Computed values

A lithium-for-strontium substitution (Li$_\text{Sr}$) in Sr$_2$BiScO$_6$ (#14) was studied in r²SCAN with HSE06 band edges (remark: further charges may be stable), where its E(2+/+) - E$_{VBM}$ equals 0.79 eV, its E$_{CBM}$ - E(2+/+) equals 2.91 eV, its E(+/−) - E$_{VBM}$ equals 0.86 eV and its E$_{CBM}$ - E(+/−) equals 2.85 eV.
Nb$_8$Rh (#69) was studied in MACE-MPA-0 (machine-learned potential), where its K$_0$ equals 198 GPa.
Within HSE06, interstitial H in Sr3SbBO3 (P63/mmc) is found to have an E(+/−) - E$_{VBM}$ of 1.42 eV and an E$_{CBM}$ - E(+/−) of 1.50 eV.
Within PBEsol, CdZn5Se3S3 (R3) (1 + 1 superlattice) is found to have a mean atomic volume of 22 Å³ per atom.
NH$_4$Cu(HSeO$_3$)$_2$Cl (#62) was studied in r2SCAN, where its electron effective mass along a equals 7.4 mₑ.
In2SnTe4 (I-4) was studied in HSE06 with spin–orbit coupling, where its thermopower S (undoped, a direction, 600 K) equals 163 μV K⁻¹, its thermopower S (undoped, a direction, 900 K) equals 104 μV K⁻¹, its thermoelectric power of the undoped crystal parallel to the c axis at 600 K equals -566 μV K⁻¹ and its thermoelectric power of the undoped crystal parallel to the c axis at 900 K equals -399 μV K⁻¹.
Mg$_2$Cd$_2$ZnSe$_5$ (#44) was studied in SevenNet-0 (machine-learned potential), where its Voigt–Reuss–Hill shear modulus equals 16.56 GPa, its polycrystalline Young's modulus (Hill) equals 44.48 GPa, its Poisson's ratio ν$_H$ in the Hill approximation equals 0.343, its polycrystalline longitudinal sound velocity equals 3.947 km s⁻¹, its polycrystalline shear wave velocity equals 1.931 km s⁻¹ and its Θ$_D$ (elastic) equals 214.1 K.
Lu$_2$NO (#166) was studied in BEEF-vdW, where its computed band gap E$_g$ equals 0.0 eV.
Within r²SCAN+U, Fe$_3$(AsO$_4$)$_2$(O$_2$)$_4$ (#1) is found to have an E$_{hull}$ of 139 meV/atom and a ρ of 3.35 g cm⁻³.
La3AlVS7 (P63) was studied in r2SCAN, where its energy separation to the next valence band of the same spin equals 0.19 eV.
LaNiCu2 (R3m) was studied in PET-OMat-S (machine-learned potential), where its formation energy from the elements equals -0.2 eV/atom.
A two-dimensional structure of HfSSe (two layers, turned 180°, Se over Hf) was studied in PET-OMat-S+D3(BJ) (machine-learned potential), where its adhesion energy between the two layers equals 0.364 J/m^2.